| Compound | Space group | Case | Functional | Remark | Result |
|---|---|---|---|---|---|
| a-HfO2 covered by Sb3Pt | - | - | r²SCAN | a learned potential made the glass | work function of the separated electrode 4.490 eV; work of separation W_sep without relaxation 0.299 J/m² |
| YScO3 | Imma | electrons | HSE06 with spin–orbit coupling | - | maximum PF/τ at 300 K 3.9 ×10¹⁰ W/(m K² s); maximum PF/τ at 600 K 16 ×10¹⁰ W/(m K² s); maximum PF/τ at 900 K 33 ×10¹⁰ W/(m K² s) |